Calculated properties

Q: What does HSEsol give for Ta2Bi2CaO9 in No. 36?
A: The unit-cell volume is 731.4 Å³ and the number of formula units Z is 4.

Q: What does DFT-PBEsol give for Co2PCl in P3m1?
A: The unit-cell volume is 56.12 Å³ and the number of atoms in the cell is 4.

Q: What does DFT-PBEsol give for V3Te in No. 223?
A: The unit-cell volume is 114.2 Å³ and the number of atoms in the cell is 8.

Task: estimate the SevenNet-l3i5 (machine-learned potential) result for ZrHf2GeO8 in No. 12.
Answer: unit-cell volume (Z = 2) 289.8 Å³

Q: What does optPBE-vdW give for PbLi2GeTeS2Se in No. 8?
A: The unit-cell volume (16 atoms) is 392.2 Å³.

Task: estimate the DFT-r2SCAN result for Ga2Pd4Sr3 in No. 12.
Answer: unit-cell volume (Z = 2) 418.3 Å³

Task: estimate the PET-MAD-S 1.6 (machine-learned potential) result for hexagonal close-packed Re.
Answer: unit-cell volume 29.46 Å³ and number of atoms in the cell 2

Task: estimate the DFT-PBEsol result for Ta3Si3C5 in Cm.
Answer: unit-cell volume (Z = 2) 230.7 Å³ and volume per atom 10.49 Å³

Task: estimate the DFT-PBE result for TiMgO3 in No. 12.
Answer: unit-cell volume 227.9 Å³ and number of atoms in the cell 20

Task: estimate the r²SCAN+D3(BJ) result for Sn3SeS5 in No. 146.
Answer: unit-cell volume (hexagonal axes) 637.0 Å³ and number of atoms in the cell 27

Q: What does DFT (LDA) give for pyrite-type PtP2 in No. 205?
A: The unit-cell volume is 182.1 Å³, the number of atoms in the cell is 12 and the volume per atom is 15.18 Å³.

Task: estimate the PBE+D3(BJ) result for HfSSe in No. 156.
Answer: unit-cell volume 68.59 Å³, number of atoms in the cell 3 and volume per atom 22.86 Å³

Q: What does DFT-PBEsol give for YCaO4 in No. 8?
A: The unit-cell volume (Z = 2) is 159.3 Å³.

Task: estimate the BEEF-vdW result for Hg2Cd2SeSTe2 in No. 6.
Answer: unit-cell volume 267.2 Å³ and number of formula units Z 1

Task: estimate the MACE-MPA-0 (machine-learned potential) result for AlAg2O4 in No. 88.
Answer: unit-cell volume 318.8 Å³ and number of atoms in the cell 28

Q: What does PET-MAD-S 1.6 (machine-learned potential) give for Li2GeF6 in P42/mnm?
A: The unit-cell volume is 181.3 Å³, the number of atoms in the cell is 18 and the volume per atom is 10.07 Å³.

Task: estimate the r²SCAN, at 300 K with vibrations result for skutterudite CoAs3 in Im-3.
Answer: unit-cell volume (Z = 8) 556.2 Å³

Task: estimate the DFT-PBE result for FeSi in No. 225 (remark: not the ground state).
Answer: unit-cell volume 108.4 Å³, number of atoms in the cell 8 and volume per atom 13.55 Å³

Task: estimate the DFT-r2SCAN result for Ti2NbTaC2 in No. 156.
Answer: unit-cell volume 80.82 Å³, number of atoms in the cell 6 and volume per atom 13.47 Å³

Task: estimate the PET-OMat-S+D3(BJ) (machine-learned potential) result for Zn4MgSSe4 in No. 160.
Answer: unit-cell volume (hexagonal axes) 678.2 Å³ and number of atoms in the cell 30

Q: What does DFT (LDA) give for BiPdMg in No. 216?
A: The unit-cell volume is 258.7 Å³, the number of atoms in the cell is 12 and the volume per atom is 21.56 Å³.

Q: What does r²SCAN+rVV10 give for TiScSb in No. 63?
A: The unit-cell volume (Z = 8) is 521.3 Å³.

Q: What does DFT-r2SCAN give for Ca3Sr5Ba4 in No. 2?
A: The unit-cell volume (12 atoms) is 674.0 Å³.

Task: estimate the DFT-r2SCAN result for NdAl3B4O12 in No. 155.
Answer: unit-cell volume (hexagonal axes) 551.4 Å³ and number of formula units Z 3